Simulation summary

With r2SCAN meta-GGA, we obtain for ordered InAs0.25P0.25Sb0.5 (space group #82) (+2% uniaxial strain along [001]) a softest optical mode frequency at q = 0 (negative if unstable) of 48.69 1/cm.
Calculations on ordered Ta0.5Nb0.5Co3 (space group #225) with DFT (PBEsol) yield a softest optical mode frequency at q = 0 (negative if unstable) of 97.25 1/cm, an EPC constant λ of 0.186 and an average distance an electron travels between collisions at 300 K of 9.709 nm.